First-principles data

AgCuCdSnSe4 [No. 5] was studied in PBEsol, where its unit-cell volume (Z = 2) equals 409.6 Å³.